{"formula": "Pb2Ca2IBr7", "sg": "Cm", "xc": "HSE06+D3(BJ)", "conventional cell volume [Å³]": 809.4, "number of formula units Z": 2, "volume per atom [Å³]": 33.73}
{"formula": "Al3As2Sb", "sg": "P-3m1", "xc": "PET-OMat-S (machine-learned potential)", "conventional cell volume [Å³]": 122.4, "number of formula units Z": 1}
{"formula": "Ti12CO3N2", "sg": "Cmm2", "xc": "r2SCAN+rVV10", "conventional cell volume [Å³]": 442.1, "number of atoms in the cell": 36, "volume per atom [Å³]": 12.28}
{"formula": "Cu3Co", "sg": "R-3m", "xc": "MACE-MPA-0 (machine-learned potential)", "conventional cell volume (hexagonal axes) [Å³]": 140.6, "number of formula units Z": 3}
{"formula": "PtAgCu2", "sg": "R-3m", "xc": "PBEsol", "conventional cell volume (hexagonal axes) [Å³]": 164.9, "number of atoms in the cell": 12, "volume per atom [Å³]": 13.74}
{"formula": "Ni2Al", "sg": "I4/mmm", "xc": "HSE06", "conventional cell volume (Z = 2) [Å³]": 67.67}
{"formula": "SnPb3Ge4", "sg": "Pmm2", "xc": "PBEsol", "conventional cell volume (8 atoms) [Å³]": 245.2}
{"formula": "Ir4AlIn2Sn3", "sg": "P2/m", "xc": "r2SCAN+rVV10", "conventional cell volume (10 atoms) [Å³]": 185.3}
{"formula": "Ba2CuAgO8", "sg": "P1", "xc": "LC-ωPBE", "conventional cell volume [Å³]": 178.2, "number of atoms in the cell": 12}
{"formula": "K4Ac3NpTe8", "sg": "R-3m", "xc": "r2SCAN+rVV10", "conventional cell volume (hexagonal axes, 48 atoms) [Å³]": 1910}
{"formula": "CsBaCl3", "sg": "Pm-3m", "xc": "r2SCAN0", "conventional cell volume [Å³]": 214.1, "number of atoms in the cell": 5}
{"formula": "NaBaAs", "sg": "P-6m2", "xc": "LDA", "conventional cell volume (3 atoms) [Å³]": 87.29}
{"formula": "RhCo3", "sg": "P-6m2", "xc": "revPBE", "conventional cell volume (4 atoms) [Å³]": 48.77}
{"formula": "NaCl-type ScO", "xc": "r2SCAN+rVV10", "conventional cell volume (Z = 4) [Å³]": 87.04}
{"formula": "Pb2Sn2SeS3", "sg": "Cmmm", "xc": "PET-OMAD-S (machine-learned potential)", "conventional cell volume (16 atoms) [Å³]": 405.9, "volume per atom [Å³]": 25.37}
{"formula": "Ba2CaBi2", "sg": "Pnma", "xc": "r2SCAN+rVV10", "conventional cell volume [Å³]": 797.0, "number of atoms in the cell": 20, "volume per atom [Å³]": 39.85}
{"formula": "NASICON-type RbTi2(PO4)3", "xc": "rev-vdW-DF2", "conventional cell volume (hexagonal axes) [Å³]": 1437, "number of formula units Z": 6}
{"formula": "pyrochlore Lu2Ti2O7", "xc": "r2SCAN", "conventional cell volume [Å³]": 1008, "number of formula units Z": 8}
{"formula": "BaSrOsH6", "sg": "F-43m", "xc": "LDA", "conventional cell volume [Å³]": 456.0, "number of formula units Z": 4}
{"formula": "ZrCuSi2", "sg": "P4/nmm", "xc": "r2SCAN", "conventional cell volume (Z = 2) [Å³]": 123.8}
{"formula": "Cu2NiAl", "sg": "Fm-3m", "xc": "PBEsol", "conventional cell volume [Å³]": 187.0, "number of formula units Z": 4, "volume per atom [Å³]": 11.69}
{"formula": "ZrTiPd2Si2", "sg": "P-4m2", "xc": "r2SCAN+D3(BJ)", "conventional cell volume [Å³]": 104.5, "number of formula units Z": 1}
{"formula": "Hf6Co4SiGe5", "sg": "Cm", "xc": "HSE06", "conventional cell volume [Å³]": 501.6, "number of formula units Z": 2}
{"formula": "BaCa2As2", "sg": "P-3m1", "xc": "PBEsol", "conventional cell volume (Z = 1) [Å³]": 160.3}